First-principles data

Task: estimate the r2SCAN result for Ag₉In₄ alloyed with Sn at 6 of 16 In positions.
Answer: volume change relative to the constituent elements -5.19 %, enthalpy of formation -0.0183 eV/atom and energy relative to the lowest-energy decomposition products 0.022 eV/atom

Q: What does r2SCAN give for Nb₁₀Ge₆B in P3̄1m?
A: The distance to the convex hull is 0.0 meV/atom, the energy of cohesion is 6.13 eV/atom, the Fermi-level density of states is 0.40 per eV per atom, the unrenormalized Sommerfeld coefficient γ0 is 16.1 mJ/(mol K²) and the density is 8.37 g/cm3.

Task: estimate the r2SCAN result for CaPdGe in P-6m2.
Answer: distance to the convex hull 64 meV/atom, energy of cohesion 4.12 eV/atom, Fermi-level density of states 0.47 per eV per atom, unrenormalized Sommerfeld coefficient γ0 3.33 mJ/(mol K²) and density 5.81 g/cm3

Task: estimate the r2SCAN result for Mn₂Ge in P6₃/mmc.
Answer: vibrational entropy at 50 K 9.0 J/(mol K), vibrational entropy at 100 K 32.4 J/(mol K), vibrational entropy at 200 K 72.6 J/(mol K), vibrational entropy at 298 K 99.9 J/(mol K), vibrational entropy at 600 K 150.6 J/(mol K) and vibrational entropy at 1000 K 188.4 J/(mol K)

Task: estimate the r2SCAN result for CuTl₂NaF₈ in P1̄.
Answer: distance to the convex hull 69 meV/atom, energy of cohesion 3.43 eV/atom, Fermi-level density of states 0.17 per eV per atom, unrenormalized Sommerfeld coefficient γ0 4.9 mJ/(mol K²), density 6.50 g/cm3 and formation energy with SOC -2.059 eV/atom

As measured, CoZr (Pm-3m) has a density of 7.7 g/cm³.
Q: What does r2SCAN give for CoZr in Cmcm?
A: The distance to the convex hull is 106 meV/atom, the energy of cohesion is 5.42 eV/atom, the Fermi-level density of states is 0.68 per eV per atom, the unrenormalized Sommerfeld coefficient γ0 is 3.22 mJ/(mol K²) and the density is 7.60 g/cm3.

Task: estimate the r2SCAN result for Sn₃RuLa₄ in Pmm2.
Answer: distance to the convex hull 86 meV/atom, energy of cohesion 4.70 eV/atom, Fermi-level density of states 0.57 per eV per atom, unrenormalized Sommerfeld coefficient γ0 10.72 mJ/(mol K²), density 6.94 g/cm3 and formation energy with SOC -0.730 eV/atom

Task: estimate the r2SCAN result for Ti2SbN in P63/mmc.
Answer: distance to the convex hull 103 meV/atom, energy of cohesion 5.33 eV/atom, Fermi-level density of states 0.46 per eV per atom, unrenormalized Sommerfeld coefficient γ0 4.40 mJ/(mol K²), density 6.63 g/cm3 and formation energy with SOC -1.151 eV/atom

Task: estimate the r2SCAN, harmonic, at constant volume result for NbO₅As in Pnma.
Answer: r2SCAN harmonic phonon heat capacity at 298 K 124.6 J/(mol K)

Task: estimate the HSE06, harmonic, at constant volume result for Cu₇Sr₂O₉ in P4₂/mmc (element: Sr).
Answer: HSE06 harmonic constant-volume heat capacity CV at 298 K 364 J/(mol K)

Q: What does r2SCAN give for Zn₄CrSc in F4̄3m?
A: The distance to the convex hull is 11 meV/atom, the energy of cohesion is 2.49 eV/atom, the Fermi-level density of states is 0.22 per eV per atom, the unrenormalized Sommerfeld coefficient γ0 is 3.12 mJ/(mol K²) and the density is 6.50 g/cm3.

Task: estimate the r2SCAN result for V2IrSi in Immm.
Answer: distance to the convex hull 100 meV/atom, energy of cohesion 5.89 eV/atom, Fermi-level density of states 0.54 per eV per atom, unrenormalized Sommerfeld coefficient γ0 5.12 mJ/(mol K²), density 10.42 g/cm3 and formation energy with SOC -0.607 eV/atom